Calculated properties

When ZrTi₂Ga₄ (I4/mmm) is calculated with DFT-r2SCAN, the volume of the unit cell (Z = 2) is 231.6 Å³. When Sr₂Pd₅Ga₄ (Fmmm) is calculated with DFT-r2SCAN, the volume of the unit cell is 867.7 Å³ and the number of atoms in the cell is 44. We ran r2SCAN+U on LuCrF₆ (Fm-3m) and found that its volume of the unit cell is 524.8 Å³ and its number of formula units Z is 4. When ZrCuSi (Pnma) is calculated with MACE-MPA-0 (machine-learned potential), the volume of the unit cell (Z = 4) is 186.5 Å³ and the volume per atom is 15.54 Å³. When WC-type NbN is calculated with DFT-PBE, the volume of the unit cell is 21.86 Å³ and the number of atoms in the cell is 2. We ran optB88-vdW on Nb2Hf2C3 (I4/mmm) and found that its volume of the unit cell (Z = 2) is 186.7 Å³ and its volume per atom is 13.33 Å³. We ran PBEsol+D3(BJ) on rocksalt BaO and found that its volume of the unit cell is 161.9 Å³, its number of formula units Z is 4 and its volume per atom is 20.23 Å³. When VNb₂N₃ (P-62m) is calculated with DFT-r2SCAN, the volume of the unit cell is 60.75 Å³ and the number of atoms in the cell is 6. We ran DFT-r2SCAN on GdInO3 (P63cm) and found that its volume of the unit cell is 432.0 Å³, its number of formula units Z is 6 and its volume per atom is 14.40 Å³. We ran TM on Ta₂Mo₃ (Fmmm) and found that its volume of the unit cell is 328.7 Å³ and its number of formula units Z is 4. We ran SevenNet-0 (machine-learned potential) on HfZr₂Pd (P4/mmm) and found that its volume of the unit cell (4 atoms) is 83.72 Å³. When Fe₁₁O₁₂ (P-1) is calculated with r2SCAN+U, the volume of the unit cell is 237.6 Å³ and the number of atoms in the cell is 23.